Crystal & Space group & Theory & Theoretical E_g^opt (G0W0+BSE) [eV] & G0W0-BSE energy of the first direct exciton [eV] & Theoretical binding energy of the exciton associated with the optical gap [eV] \\
\hline
Ga5O6N & C2/m & G0W0 with the Bethe-Salpeter equation (from r2SCAN) & 4.07 & 4.10 & 0.21 \\